Simulation summary

Ti3Mn4Ga (P4/mmm) by DFT (r2SCAN) => states at the Fermi level per eV per atom of its element (Ti 3d) 0.90, states at the Fermi level per eV per atom of its element (Mn 3d) 0.78, states at the Fermi level per eV per atom of its element (Ga 4s) 0.035, states at the Fermi level per eV per atom of its element (Ga 4p) 0.28